Simulation summary

* Mg$_{3}$Ta$_{6}$O$_{11}$ in P$\bar{3}$m1, trigonal, conduction-band electrons: HSE06 + SOC 600 K Seebeck coefficient when doped to 1e+18 carriers per cubic centimeter -707 μV K⁻¹, 600 K Seebeck coefficient when doped to 1e+19 carriers per cubic centimeter -508 μV K⁻¹, 600 K Seebeck coefficient when doped to 1e+20 carriers per cubic centimeter -310 μV K⁻¹, 600 K Seebeck coefficient when doped to 1e+21 carriers per cubic centimeter -116 μV K⁻¹